Computed values

## RhSiSe in P2₁/c
r2SCAN results
unit cell volume: 205.9 Å³
number of atoms in the cell: 12

## AuNCO in P21/m
rev-vdW-DF2 results
volume of the unit cell: 125.5 Å³
number of atoms in the cell: 8

## Ca₃BCNCl₂ in Pnma
r2SCAN results
cell volume (32 atoms): 594.9 Å³

## CdGe₃O₇ in C2
HSE06 results
cell volume (Z = 2): 258.3 Å³

## TiPb₂O₆ in C222
r2SCAN results
cell volume (18 atoms): 426.4 Å³

## Hf₂GeO₆ in P4₂/mnm
PBE results
volume of the unit cell (18 atoms): 212.2 Å³

## HfRuFe₄ in F4̄3m
PBEsol results
cell volume V (24 atoms): 303.9 Å³

## Au₅Ag in P4/mmm
MACE-MPA-0 (machine-learned potential) results
cell volume (Z = 1): 108.3 Å³

## BaSnS₂ in P2₁/c
r2SCAN results
unit cell volume (16 atoms): 473.1 Å³

## CuAu-ordered InGaSb₂
r2SCAN results
volume of the conventional unit cell: 127.9 Å³
number of formula units Z: 1

## MgAl₂SeSTe₂ in P1
MACE-MPA-0 (machine-learned potential) results
conventional cell volume (Z = 1): 202.9 Å³

## In₄GaAs₄Sb in R3m
r2SCAN results
conventional cell volume (hexagonal axes): 857.6 Å³
number of formula units Z: 3

## YPuTe₂ in R3̄m
r2SCAN+rVV10 results
volume of the unit cell (hexagonal axes): 360.7 Å³
number of atoms in the cell: 12

## TiSe₂ in I4₁/amd
GFN1-xTB (tight binding) results
remark: doubtful: it relaxed to a cell whose proportions differ from the given one's by over 8%
volume of the unit cell (12 atoms): 274.3 Å³

## WVSe4 in Cmmm
PBE results
volume of the conventional unit cell: 256.0 Å³
number of atoms in the cell: 12

## Ca2Ir2In3Al in Cm
r2SCAN results
conventional cell volume: 346.6 Å³
number of formula units Z: 2
volume per atom: 21.66 Å³